First-principles data

1. alpha-GaN, C_N, under the most favorable growth conditions for the defect: r²SCAN with HSE06 band edges formation energy E_f of the defect with charge +1 for a Fermi level at the top of the valence band 2.71 eV, formation energy E_f of the defect with charge 0 for a Fermi level at the top of the valence band 2.60 eV, formation energy E_f of the defect with charge -1 for a Fermi level at the top of the valence band 3.57 eV
2. Sr₄PbTeSe₄ in #87: DFT-PBEsol maximum zone-centre vibrational frequency of the computational cell 150.8 cm⁻¹, energy relative to the composition-weighted average of Sr₄PbSe₅ and Sr₄PbTe₅ in their I4/m forms 7.907 meV per atom, m_h* (harmonic average over directions) 0.212 m_0